## Co₂O₈P₂Sr (space group No. 2)
HSE06 results
calculated least direct gap: 5.06 eV